According to DFT-r2SCAN, Mn1 Rh6 Ta1 (space group P4/mmm) has a unit-cell volume (Z = 1) of 113.6 Å³.

According to PET-MAD-S 1.6 (machine-learned potential), O1 Se3 Zn4 (space group P-43m) has a unit-cell volume (8 atoms) of 156.0 Å³.

According to DFT-PBEsol, B1 Ga1 N4 Sc2 (space group P1) (remark: doubtful: a reported test of magnetic order or of stability may not show what is said of it) has a unit-cell volume (Z = 1) of 93.55 Å³.

At the DFT-r2SCAN level, HfTi2InB (space group P4/mmm) shows a unit-cell volume of 85.96 Å³, a number of formula units Z of 1 and a volume per atom of 17.19 Å³.

At the DFT-r2SCAN level, Ag1 B1 Cs1 Pd14 S2 (space group P3) shows a unit-cell volume of 344.1 Å³ and a number of atoms in the cell of 19.

At the DFT-r2SCAN level, La1 Rh1 Te1 (space group P213) shows a unit-cell volume of 311.5 Å³ and a number of formula units Z of 4.

According to DFT-PBEsol, Ba3Ru2O8 (space group R-3m) has a unit-cell volume (hexagonal axes, Z = 3) of 626.2 Å³.

According to DFT-r2SCAN, Cs2Pt3 (space group R-3m) has a unit-cell volume (hexagonal axes, Z = 3) of 513.4 Å³.

At the DFT-PBE level, Co2 Ga1 Li1 (space group Fm-3m) shows a unit-cell volume (16 atoms) of 182.1 Å³.

At the DFT-PBEsol level, Bi1 I1 Se1 (space group Pnma) shows a unit-cell volume (Z = 4) of 384.1 Å³.

According to DFT-r2SCAN, Fe6 Sc12 Sn1 (space group Im-3) has a unit-cell volume (Z = 2) of 752.8 Å³.

At the r2SCAN+D3(BJ) level, Ag15P4S16Cl3 (space group I-43d) shows a unit-cell volume (152 atoms) of 3249 Å³.